Simulation summary

r2SCAN meta-GGA run on AlBe₄NO₄ (space group P1) finished: magnetic moment per formula unit = 0.00 μB
r2SCAN+rVV10 run on AgAt₄CsFr₂ (space group I-42m) finished: net moment per formula unit = 0.00 μB
r2SCAN meta-GGA run on CuLaO₂ (space group P6₃/mmc) finished: total spin moment = 0.00 μB per formula unit
r2SCAN+rVV10 run on AcTe (space group Fm-3m) finished: total magnetic moment per formula unit = 0.00 μB
PBEsol+SOC run on Ga₄MnRu₅ (space group P4/mmm) (remark: other calculations of this phase find no net moment) finished: magnetic moment = 2.11 μB/formula unit
r2SCAN meta-GGA run on PtSi₃Th₂ (space group P6/mmm) finished: total spin moment = 0.00 μB per formula unit
r2SCAN meta-GGA run on C₃Hf₈N₄ (space group C2/m) finished: magnetic moment = 0.00 μB per formula unit
r2SCAN+U run on MnNiO₆Pb₂ (space group R3) finished: magnetic moment per formula unit = 5.0 μB
r2SCAN meta-GGA run on AsCa₁₅Hf₁₅LaO₄₈ (space group P1) finished: net moment = 0.00 μB/formula unit
r2SCAN meta-GGA run on PbNb₂O₆ (lead niobate) (space group Amm2) finished: net moment per formula unit = 0.00 μB
r2SCAN meta-GGA run on Bi₁₆Gd₁₅LuO₄₈ (space group R3) (remark: the magnetic order is undecided) finished: total spin moment = 7.00 μB per formula unit
r2SCAN meta-GGA run on CdGa₂O₆Sn (space group R3) finished: total magnetic moment = 0.00 μB/formula unit
r2SCANh run on hexagonal magnesium boronitride finished: magnetic moment = 0.00 μB/formula unit
r2SCAN meta-GGA run on Co₄GaS₈ (space group F-43m) finished: total magnetic moment = 0.97 μB/formula unit
HSE06 hybrid DFT run on Ba₃Ge₂N₆Sr₂ (space group C2/m) finished: magnetic moment per formula unit = 0.00 μB
r2SCAN+rVV10 run on HgSe (space group Pnma) finished: magnetic moment = 0.00 μB per formula unit